Simulation summary

PET-OMat-S (machine-learned potential) run on ZnGePAs (space group R3m, rhombohedral) finished: conventional cell volume (hexagonal axes, 12 atoms) = 266.1 Å³, volume per atom = 22.17 Å³
r2SCAN run on ScIrCuSi2 (scandium iridium copper silicide) (space group I-4m2, tetragonal) finished: conventional cell volume = 151.1 Å³, number of formula units Z = 2
BEEF-vdW run on CuAu2BiIn (space group P3m1) finished: conventional cell volume = 113.2 Å³, number of formula units Z = 1
r2SCAN+rVV10 run on InSbSe3 (space group C2/m, monoclinic) finished: conventional cell volume (Z = 4) = 536.6 Å³
r2SCAN+rVV10 run on Li3Cu4Se4 (lithium copper selenide) (space group C2/m, monoclinic) finished: conventional cell volume (22 atoms) = 364.5 Å³
r2SCAN run on intermetallic AuCu4MgZn3 (space group Fmm2, orthorhombic) finished: conventional cell volume (Z = 4) = 488.9 Å³
r2SCAN+rVV10 run on Rb2TlCeSe4 (rubidium thallium cerium selenide) (space group P2/m, monoclinic) finished: conventional cell volume (8 atoms) = 252.6 Å³, volume per atom = 31.57 Å³
PBEsol run on Hg7S2Se3Te2 (space group R3m, rhombohedral) finished: conventional cell volume (hexagonal axes, 42 atoms) = 1233 Å³